Computed values

hexagonal La2O3 (P-3m1), Si on La's site next to Sr on La's site by PBE0 (remark: the host may rearrange around Si_La–Sr_La(+2); the host may rearrange around Sr_La(+1)) => E$_b$ for Si$_\text{La}^{•}$ + Sr$_\text{La}^{•}$ → (Si$_\text{La}$–Sr$_\text{La}$)$^{••}$ (positive means attraction) 0.86 eV
monoclinic ZrO$_2$, F$_\text{i}$-Al$_\text{Zr}$ by PBE0 (remark: Al_Zr–F_i(0) can rearrange into a lower defect; Al_Zr–F_i can rearrange into a lower defect; the host may rearrange around F_i(0); F_i can rearrange into a lower defect) => E$_b$ for Al$_\text{Zr}^{×}$ + F$_\text{i}^{×}$ → (Al$_\text{Zr}$–F$_\text{i}$)$^{×}$ (positive means attraction) 2.02 eV
o-HfO$_2$ (Pca2$_1$), Va$_\text{Hf}$-Ti$_\text{Hf}$ by PBE0 (remark: Ti_Hf–v_Hf(+2) can rearrange into a lower defect; the host may rearrange around Ti_Hf–v_Hf(+2); Ti_Hf–v_Hf can rearrange into a lower defect; the host may rearrange around Ti_Hf(+2); v_Hf(0) can rearrange into a lower defect; the host may rearrange around v_Hf(0); v_Hf can rearrange into a lower defect) => E$_b$ for Ti$_\text{Hf}^{••}$ + Va$_\text{Hf}^{×}$ → (Ti$_\text{Hf}$–Va$_\text{Hf}$)$^{••}$ (positive means attraction) 0.62 eV
cubic BN (F-43m), H$_\text{i}$-Va$_\text{N}$ by r2SCAN (remark: the atom fills the vacancy; v_N–H_i can rearrange into a lower defect; v_N can rearrange into a lower defect) => E$_b$ for Va$_\text{N}^{•}$ + H$_\text{i}^{•}$ → (Va$_\text{N}$–H$_\text{i}$)$^{••}$ (positive means attraction) 3.31 eV